With r2SCAN+rVV10, we obtain for tetragonal AgLiSe₄Tl₂ [I4̄] a Se-site Vzz of -24.6 ×10²¹ V/m² and an asymmetry parameter η of the Se EFG tensor of 0.60.
Calculations on LaSbOTe2 [P4/nmm] with r2SCAN+rVV10 yield a La-site Vzz of 12.4 ×10²¹ V/m², an asymmetry parameter η of the La EFG tensor of 0.00, an unsigned quadrupole coupling constant (QCC) of La of 61.8 MHz, a highest zero-field quadrupole resonance frequency of the La nuclei of 13.2 MHz, a Sb-site Vzz of -5.60 ×10²¹ V/m² and an asymmetry parameter η of the Sb EFG tensor of 0.00.